Computed values

antiperovskite tetramanganese nitride
functional: DFT-PBEsol
unit cell volume (Z = 1): 50.05 Å³
volume per atom: 10.01 Å³

monoclinic Na$_{3}$TeCl$_{7}$ (Cm)
functional: r2SCAN+rVV10
volume of the conventional unit cell: 599.7 Å³
number of formula units Z: 2
volume per atom: 27.26 Å³